Computed values

r²SCAN predicts that rhombohedral ordered Sc$_{0.2}$Ga$_{0.4}$Al$_{0.4}$N (#160) (-0.5% isotropic strain within the (0001) plane) has a min. optical phonon freq. at Γ (imag. as negative) of 62.70 cm⁻¹.